Formula	Symmetry	Functional	Result
Ga3AlN4	P3m1	PET-OMat-S (machine-learned potential)	unit cell volume 91.76 Å³; number of formula units Z 1
ZrBeP	P63/mmc	r²SCAN	unit cell volume (Z = 2) 82.14 Å³
LiCaBi	Pnma	r²SCAN	unit cell volume (Z = 4) 312.2 Å³; volume per atom 26.02 Å³
Cs2AgBiBr6	Fm-3m	HSEsol	unit cell volume 1406 Å³; number of atoms in the cell 40
CaPbZr2O6	P4/mmm	PET-OMat-S (machine-learned potential)	unit cell volume (10 atoms) 144.1 Å³
TiAl3	P63/mmc	GGA-PBEsol	unit cell volume 124.0 Å³; number of atoms in the cell 8; volume per atom 15.50 Å³
Hf2TiC3	P-3m1	r²SCAN	unit cell volume (6 atoms) 70.26 Å³
TaVS5	Pm	GGA-PBE	unit cell volume 155.4 Å³; number of formula units Z 1
AcAu	Cmcm	r²SCAN	unit cell volume 245.1 Å³; number of formula units Z 4; volume per atom 30.64 Å³
A15 Ta3Si	Pm-3n	GGA-PBEsol	unit cell volume (Z = 2) 130.7 Å³
NaCaRh2In2	P21/m	r²SCAN	unit cell volume (Z = 2) 257.5 Å³
perovskite KZnF3	Pm-3m	GGA-PBEsol	unit cell volume (Z = 1) 66.40 Å³
Li4Cr5O11	C2/m	r²SCAN	unit cell volume (40 atoms) 367.2 Å³
Pb2Te3	C2/c	r2SCAN+rVV10	unit cell volume (Z = 4) 680.6 Å³; volume per atom 34.03 Å³
CuScOSe	P4/nmm	r²SCAN	unit cell volume 117.9 Å³; number of atoms in the cell 8
greenockite (CdS)	-	GGA-PBE	unit cell volume (4 atoms) 104.2 Å³
Pb3S2Se	Immm	GGA-PBE	unit cell volume 336.6 Å³; number of atoms in the cell 12
La3CoSi3	C2/m	r²SCAN	unit cell volume 654.1 Å³; number of formula units Z 4
B2Al2P3As	P3m1	PET-OMat-S (machine-learned potential)	unit cell volume (Z = 1) 134.4 Å³
Ba2ZrHfO6	Fm-3m	r²SCAN	unit cell volume 588.9 Å³; number of formula units Z 4
Ni2Pt7	Immm	r²SCAN	unit cell volume (18 atoms) 260.5 Å³; volume per atom 14.47 Å³
Nb4VSn2	R-3m	SevenNet-0 (machine-learned potential)	unit cell volume (hexagonal axes, 21 atoms) 393.3 Å³
CsZnF3	Pm-3m	GGA-PBEsol	unit cell volume 73.95 Å³; number of atoms in the cell 5; volume per atom 14.79 Å³
PbSn3Se4	Cmmm	WC	unit cell volume 439.0 Å³; number of formula units Z 2
La4SnPbO10	P2/m	HSE06	unit cell volume 220.3 Å³; number of atoms in the cell 16
In3Zr4SnTe4	P-42m	r²SCAN	unit cell volume (12 atoms) 292.1 Å³; volume per atom 24.34 Å³
AgInSi2O6	C2/c	r²SCAN	unit cell volume (Z = 4) 477.6 Å³; volume per atom 11.94 Å³
tetragonal perovskite BaTiO3	-	GGA-PBEsol	unit cell volume 63.27 Å³; number of formula units Z 1
BaSiOSe2	P212121	r²SCAN	unit cell volume (20 atoms) 508.0 Å³
AuAl	P-6m2	GGA-PBEsol	unit cell volume (Z = 1) 36.60 Å³; volume per atom 18.30 Å³
GaAlSe3	C2/m	GGA-PBE	unit cell volume 461.0 Å³; number of formula units Z 4
TiW2Se6	R-3	rev-vdW-DF2	unit cell volume (hexagonal axes) 559.5 Å³; number of formula units Z 3